Simulation summary

MgCuO2 (P4/mmm) was studied in MACE-MPA-0 (machine-learned potential), where its unit-cell volume equals 41.82 Å³, its number of atoms in the cell equals 4 and its volume per atom equals 10.46 Å³.
Within PET-OMat-S (machine-learned potential), ordered Mo0.375W0.625N (P-3m1, trigonal) (remark: doubtful: the cells may differ in a second way, such as a distortion that only some of them made, so their differences needn't come from the stated change) is found to have a unit-cell volume of 162.3 Å³ and a number of atoms in the cell of 16.
Within r2SCAN+rVV10, CdSb2O4 (C2/m, monoclinic) is found to have a unit-cell volume (28 atoms) of 445.5 Å³.
Within r2SCAN+D3(BJ), BiPS2I2 (Pm) is found to have a unit-cell volume (6 atoms) of 189.7 Å³.